* L12 ScPt$_{3}$: PBE volume of the unit cell (4 atoms) 64.27 Å³, volume per atom 16.07 Å³